- rhombohedral Nb8 Ta1 Zr3 [R3m], -0.5% biaxial strain parallel to (10$\bar{1}$0): hybrid DFT (HSE06) theoretical E$_{gap}$ 0.0 eV
- Cu17Hg7Ge7PS32 [P-42m]: r²SCANh theoretical E$_{gap}$ 0.9 eV
- orthorhombic Co2 Cu1 Pt1 Ti2 W2 [Fmmm]: vdW-DF3-opt2 theoretical E$_{gap}$ 0.0 eV
- Mo3FeAl2C2 [Cm]: PBEsol+DMFT theoretical E$_{gap}$ 0.0 eV
- rock-salt BaTe [Fm-3m], on the r2SCAN+rVV10 structure: G0W0 from HSE06 theoretical E$_{gap}$ 3.2 eV
- orthorhombic Ba3 Ca1 S4 [Cmmm]: hybrid DFT (HSE06) theoretical E$_{gap}$ 3.1 eV
- tetragonal Cs2 H4 Ni1 [I4/mmm], (100) face, film 9.1 angstroms in thickness: HSEsol theoretical E$_{gap}$ 2.6 eV
- trigonal Au3 Rh2 Zn4 [P$\bar{3}$m1]: DFT (r2SCAN) theoretical E$_{gap}$ 0.0 eV
- PbCdBr2I2 [C2/m]: HISS theoretical E$_{gap}$ 3.8 eV
- monoclinic Cu1 Hf1 In1 S3 [P2$_{1}$/m]: DFT (r2SCAN) theoretical E$_{gap}$ 0.8 eV
- orthorhombic Co1 Cu1 Se4 Ti1 [Imma]: DFT (r2SCAN) theoretical E$_{gap}$ 0.0 eV
- Pt$_{x}$Hf$_{1-x}$Se$_{2}$ (x = 0.952) [P$\bar{3}$m1], substitutionally disordered alloy: hybrid DFT (HSE06) theoretical E$_{gap}$ 0.3 eV
- trigonal Pt5 S8 Se2 [P$\bar{3}$m1]: rev-vdW-DF2 (remark: doubtful: the gap is so narrow that the bands may be crossed or inverted) theoretical E$_{gap}$ 0.1 eV
- TeO2 [C2], +3% biaxial strain in the (100) plane: HISS theoretical E$_{gap}$ 4.9 eV [experiment: unstrained TeO2 (α, P41212): optical gap 3.75 eV]
- tetragonal Cl5 Cs2 In1 [P4/mmm]: hybrid DFT (HSE06) theoretical E$_{gap}$ 4.4 eV
- perovskite gadolinium orthogallate: hybrid DFT (HSE06) theoretical E$_{gap}$ 5.7 eV
- rhombohedral Cs1 Se2 Y1 [R$\bar{3}$m]: LAK theoretical E$_{gap}$ 2.4 eV
- rhombohedral Mn2 O6 Ti1 Zn1 [R3], +1.5% biaxial strain parallel to (0001): DFT (PBEsol) theoretical E$_{gap}$ 0.5 eV
- trigonal Al1 O3 Si1 [P$\bar{3}$1m]: DFT (r2SCAN) theoretical E$_{gap}$ 4.3 eV
- monoclinic magnesium tetrafluoroborate (Mg(BF$_{4}$)$_{2}$) [C2/m]: r²SCAN+rVV10 theoretical E$_{gap}$ 9.2 eV
- monoclinic Hf1 O8 Ti2 Zr1 [Cm], -1.6% biaxial strain parallel to (001): hybrid DFT (HSE06) theoretical E$_{gap}$ 4.3 eV
- orthorhombic As1 Cu2 K4 Sb1 [Amm2], -3% uniaxial strain parallel to [100]: hybrid DFT (HSE06) theoretical E$_{gap}$ 1.8 eV
- Au4Cu5Zn [C2/m], (010) surface, 5.8 Å film: BLYP theoretical E$_{gap}$ 0.0 eV
- Rb2SrSnS4 [I-42m]: hybrid DFT (HSE06) theoretical E$_{gap}$ 3.5 eV